At the MACE-MPA-0 (machine-learned potential) level, Ruddlesden–Popper Ba3Sn2O7 shows a conventional cell volume (24 atoms) of 384.7 Å³ and a volume per atom of 16.03 Å³.
At the DFT-PBEsol level, CsK2Br3 (P-3m1, No. 164) shows a conventional cell volume (Z = 1) of 231.1 Å³ and a volume per atom of 38.51 Å³.
At the DFT-PBEsol level, Nb (niobium) (Im-3m, No. 229) shows a conventional cell volume (2 atoms) of 34.85 Å³.
According to r²SCAN+U, CaCu3GeTc3O12 (R-3, No. 148) has a conventional cell volume (hexagonal axes) of 616.8 Å³ and a number of atoms in the cell of 60.
At the DFT-PBEsol level, Sc4SnSe2S (Imma, No. 74) shows a conventional cell volume (32 atoms) of 648.6 Å³.
At the r²SCAN+D4+SOC level, SiCl2F3I (Cmce, No. 64) shows a conventional cell volume (56 atoms) of 1266 Å³.
According to AM05, rock-salt hafnium nitride (Fm-3m, No. 225) has a conventional cell volume (8 atoms) of 91.52 Å³ and a volume per atom of 11.44 Å³.
At the rev-vdW-DF2 level, WI5Br (C2/m, No. 12) shows a conventional cell volume (28 atoms) of 977.5 Å³.
At the DFT-PBE level, LiBiO3 (R-3c) shows a conventional cell volume (hexagonal axes, 30 atoms) of 372.9 Å³ and a volume per atom of 12.43 Å³.
According to DFT-PBEsol, YNi2GeP (I4mm) has a conventional cell volume (Z = 2) of 145.9 Å³ and a volume per atom of 14.59 Å³.
According to HSEsol, Ru6Al5P (Immm) has a conventional cell volume of 302.7 Å³ and a number of formula units Z of 2.
According to DFT-r2SCAN, VMnCoGe (P4mm) has a conventional cell volume (4 atoms) of 46.69 Å³ and a volume per atom of 11.67 Å³.
At the DFT-r2SCAN level, ScPd5Te (P4/mmm) shows a conventional cell volume of 122.1 Å³, a number of formula units Z of 1 and a volume per atom of 17.44 Å³.
At the DFT (LDA) level, Cs2RbTaO8 (I-42m, No. 121) shows a conventional cell volume of 399.5 Å³ and a number of atoms in the cell of 24.
At the DFT-r2SCAN level, GeSi2As3 (C2/m, No. 12) shows a conventional cell volume (24 atoms) of 587.0 Å³.
According to HSE12s, AuAg2Bi4 (C2/m, No. 12) has a conventional cell volume (14 atoms) of 370.0 Å³.
At the DFT-r2SCAN level, Hf5CN4 (R-3m) shows a conventional cell volume (hexagonal axes, Z = 3) of 350.5 Å³.
According to PET-MAD-S 1.6 (machine-learned potential), Ca3SnF2 (Cmcm) has a conventional cell volume (24 atoms) of 555.8 Å³.
According to DFT-PBE, Ti2IrNiSi2 (P2_1/m, No. 11) has a conventional cell volume of 167.7 Å³ and a number of atoms in the cell of 12.
According to DFT-PBE, SrFCl (F-43m, No. 216) has a conventional cell volume of 282.9 Å³ and a number of atoms in the cell of 12.
At the DFT-PBEsol level, ordered Mg0.4Cd0.6S0.8Se0.2 (Imm2, No. 44) shows a conventional cell volume of 490.5 Å³ and a number of atoms in the cell of 20.
According to DFT-PBEsol, FeCo3Cu2 (P2/m, No. 10) has a conventional cell volume (6 atoms) of 65.09 Å³.
At the r²SCAN+rVV10 level, Cs2SrCdI6 (P-3m1, No. 164) shows a conventional cell volume (10 atoms) of 451.9 Å³ and a volume per atom of 45.19 Å³.
At the DFT (LDA) level, Al2NP (R3m, No. 160) shows a conventional cell volume (hexagonal axes) of 175.4 Å³ and a number of atoms in the cell of 12.
According to DFT-r2SCAN, LaNiO3 (Pnma, No. 62) has a conventional cell volume of 225.6 Å³, a number of formula units Z of 4 and a volume per atom of 11.28 Å³.
At the DFT-r2SCAN level, MgCuAs (Pmm2, No. 25) shows a conventional cell volume (21 atoms) of 369.4 Å³.
According to DFT-r2SCAN, LaYScAlO6 (R3, No. 146) has a conventional cell volume (hexagonal axes) of 372.4 Å³ and a number of formula units Z of 3.
According to HSEsol, La4RuAu3 (Pmm2, No. 25) has a conventional cell volume (Z = 1) of 207.2 Å³.
At the DFT-r2SCAN level, MnCoIrGe (P4/nmm, No. 129) shows a conventional cell volume of 102.4 Å³ and a number of atoms in the cell of 8.
At the DFT-r2SCAN level, Ru2AgGa4 (I4/mmm, No. 139) shows a conventional cell volume (Z = 2) of 218.8 Å³ and a volume per atom of 15.63 Å³.
According to DFT-HSE06, Ta2P3 (C2/m, No. 12) has a conventional cell volume (Z = 4) of 346.8 Å³.
According to DFT-r2SCAN, Mg3Hf2Zr4In3 (P-1, No. 2) has a conventional cell volume (Z = 1) of 259.5 Å³.